Simulation summary

Crystal & Symmetry & Theory & Energy offset between the first and second valence bands [eV] \\
\hline
NaO₈PmS₂ & P2₁/m, No. 11 & r2SCAN & 0.00 \\
AgCoO₄Pt & Imma, No. 74 & r²SCAN+U & 0.20 \\
BaCaO₄ & P1̄, No. 2 & r2SCAN & 0.02 \\
Br₂CsISn perovskite & P4/mmm, No. 123 & r²SCAN+rVV10 & 2.60 \\
HoLi₃Se₆Tb₂ & C2/m, No. 12 & r2SCAN & 0.02 \\
BaO₉S₃ & P2₁, No. 4 & r2SCAN & 0.00 \\
BrNaO₂Se & P2₁/m, No. 11 & r2SCAN & 0.09 \\
LiPaS₅Sr₂ & Cmc2₁, No. 36 & r²SCAN+rVV10 & 0.00 \\
NaUO2(AsO4) & P-1 & r2SCAN & 0.31 \\
CuHfInSTe₂ & Cmcm, No. 63 & r2SCAN & 0.05 \\
Br₆CsLaRb₂ & P2₁/c, No. 14 & r²SCAN+rVV10 & 0.00 \\
GeO2 & Ama2 & r2SCAN & 0.00 \\
AlInO₃ & Pnma, No. 62 & r2SCAN & 0.00 \\
Cs₃Nd₂ScTe₆ & C2/m, No. 12 & r²SCAN+rVV10 & 0.00 \\
F₈O₅Sb₆ & P1, No. 1 & r²SCAN+rVV10 & 0.40 \\
AgRb₂S₄Sb & P2₁/c, No. 14 & r²SCAN+rVV10 & 0.00 \\
C₁₁H₁₃ClN₂O₅S & P1̄, No. 2 & r²SCAN+rVV10 & 0.13 \\
Ag₂Br₂SeZn & Cmc2₁, No. 36 & r²SCAN+rVV10 & 0.10 \\
RbKAu4As2 & I-4 & r²SCAN+rVV10 & 0.00 \\
Br₆CsRb₂Tl₃ & C2/m, No. 12 & r²SCAN+rVV10 & 0.11 \\
AgAlLa₂Se₅ & Cmc2₁, No. 36 & r²SCAN+rVV10 & 0.00 \\
BiRbSSe & R3m, No. 160 & r²SCAN+rVV10 & 0.42 \\
barytocalcite BaC₂CaO₆ & - & r2SCAN & 0.12 \\
CFNa₃O₃ & R3̄c, No. 167 & r2SCAN & 0.13 \\